Computed values

DFT-r2SCAN gives AlB$_2$P$_2$N [P3m1] a unit cell volume of 136.8 Å³, a number of atoms in the cell of 12 and a volume per atom of 11.40 Å³.
r2SCAN+SOC gives LaAgBiSb [P4/nmm] a cell volume V of 222.2 Å³ and a number of atoms in the cell of 8.
DFT-r2SCAN gives NaAu$_2$Tl [Cmcm] a conventional cell volume of 360.0 Å³, a number of formula units Z of 4 and a volume per atom of 22.50 Å³.
DFT-r2SCAN gives Ca3Ag4Si3 [Cmcm] a volume of the unit cell of 3275 Å³, a number of atoms in the cell of 160 and a volume per atom of 20.47 Å³.
DFT-HSE06 predicts that tetragonal lithium uranium fluoride (Li₂UF₈) [I4/mmm, no. 139] has a unit cell volume of 276.8 Å³, a number of atoms in the cell of 22 and a volume per atom of 12.58 Å³.
DFT-PBEsol predicts that V$_2$Fe$_3$S$_4$ [Cm] has a volume of the unit cell (18 atoms) of 232.6 Å³.
PET-OMat-S (machine-learned potential) gives CsPN2 [Fd-3m] a unit cell volume of 454.1 Å³, a number of atoms in the cell of 32 and a volume per atom of 14.19 Å³.
revTPSS predicts that Pd$_3$Ag$_3$Zn$_2$Al$_4$ [P-3m1] has a unit cell volume of 176.4 Å³, a number of formula units Z of 1 and a volume per atom of 14.70 Å³.